Simulation summary

compound	space group	system	theory	remark	result
HfRu on top of BAs(110)	-	-	DFT-r2SCAN	-	interface energy 0.85 J/m²
ZnGa2Al4	R-3m	-	DFT-r2SCAN	metallic, and in good metals electrons carry most of the heat	bulk over shear modulus 3.76; longitudinal sound speed 4.87 km/s; transverse sound speed 2.16 km/s; mean sound speed 2.44 km/s; Debye temperature 288 K; minimum lattice thermal conductivity 0.80 W/(m K)
SrNi4Ge6	I-42m	-	DFT-r2SCAN	-	quadrupole coupling size (Ni) 5.97 MHz; highest NQR line (Ni) 3.21 MHz
Ce2Rh3Bi5	Cmc2_1, no. 36	-	DFT-r2SCAN	-	magnetisation 0.008 T; spin polarisation at Fermi level 29 %
Mn4AuS8	F-43m, no. 216	-	DFT-r2SCAN	-	net magnetic moment 1.0 μB per atom
Ba3YFe2O9	P-3m1, no. 164	-	DFT-HSE06	-	calculated band gap 0.0 eV
BaGeO3	P212121	F on O's site, site 4a at 0.24 0.1 0.59	DFT-HSE06	-	transition level above valence band (+1/-1) 3.76 eV; transition level below conduction band (+1/-1) 1.73 eV
MgAgCl3	R-3, no. 148	+4.5% biaxial strain in the (0001) plane	r2SCAN+D3(BJ)-ATM	-	lowest optical phonon at the zone centre (negative if imaginary) 17.38 cm⁻¹; mean electronic relative permittivity 3.275; long-wavelength refractive index (mean over directions) 1.810; birefringence (extraordinary less ordinary index) -0.075
K2Zn(CN)4 (potassium tetracyanozincate)	Fd-3m, no. 227	-	HSE06+D3	-	calculated least direct gap 7.92 eV
KAsO3 (potassium metaarsenate)	R-3, no. 148	-	G0W0+BSE	-	binding energy of the lowest direct exciton 0.930 eV; refractive index at 589 nm with excitons 1.839
Ti2Rh5P	Pbam, no. 55	-	DFT-r2SCAN	-	resistivity times mean free path along worst axis 233 ×10⁻¹⁶ Ω m²
Cd2OS	Cmc2_1, no. 36	-	r2SCAN + SOC	The undoped crystal's own electrons and holes change the coefficient by 10 μV/K or more up to 10¹⁸ per cm³ at 600 K and up to 10¹⁹ at 900 K, and the second set's often at heavier doping and lower temperature too. Those values, of which some even have their sign reversed, hang on the gap, and on giving electrons and holes the same relaxation time. r2SCAN usually makes a gap too narrow. HSE06 gives these bands a gap of 1.06 eV	undoped Seebeck coefficient (c, 300 K) -789 μV/K; undoped Seebeck coefficient (c, 600 K) -409 μV/K; undoped Seebeck coefficient (c, 900 K) -291 μV/K